{"formula": "BaMnF4", "sg": "Cmc21", "xc": "derived from the RPA on the spins' coupling (on r2SCAN+U's orbitals)", "absolute difference in energy between parallel spins and the best other order by the RPA [meV per magnetic atom]": 13}